Within DFT (PBEsol), β-Ge3N4 (P63/m) is found to have a unit cell volume (14 atoms) of 173.5 Å³. Within MACE-MPA-0 (machine-learned potential), tetragonal GaCo3Zr4 (P4/mmm, tetragonal) is found to have a volume of the unit cell (Z = 1) of 135.8 Å³. orthorhombic Ga2BaTe4 (Cccm, orthorhombic) was studied in DFT (r2SCAN), where its unit cell volume equals 1010 Å³, its number of formula units Z equals 4 and its volume per atom equals 36.06 Å³. Within DFT (r2SCAN), tetragonal LiAg2SbSe4 (I-42m, tetragonal) is found to have a unit-cell volume (Z = 2) of 436.1 Å³ and a volume per atom of 27.25 Å³. SrMg4 (I4/m) was studied in HSE12, where its unit cell volume (10 atoms) equals 282.8 Å³. ZrMo2Se4Te2 (Cm) was studied in r2SCAN+rVV10, where its cell volume V (18 atoms) equals 428.1 Å³. Within r2SCAN+rVV10, rhombohedral Mo2PbTl2O8 (R-3m, rhombohedral) is found to have a unit cell volume (hexagonal axes, 39 atoms) of 666.5 Å³. rhombohedral Ta3LaBa3O12 (R3m, rhombohedral) was studied in DFT (r2SCAN), where its unit cell volume (hexagonal axes, Z = 3) equals 792.9 Å³. Within DFT (PBEsol), CsCl-type InPd is found to have a unit cell volume of 34.24 Å³ and a number of formula units Z of 1. Within DFT (r2SCAN), hexagonal SrZrSe3 (strontium zirconium selenide) (P63/mmc, hexagonal) is found to have a unit cell volume (10 atoms) of 279.4 Å³. Within r2SCAN+rVV10, Cu2Te (Fm-3m) is found to have a volume of the conventional unit cell of 225.2 Å³ and a number of formula units Z of 4. Within DFT (r2SCAN), orthorhombic GaCu2ErSr2O7 (Ima2, orthorhombic) is found to have a unit-cell volume (52 atoms) of 666.1 Å³.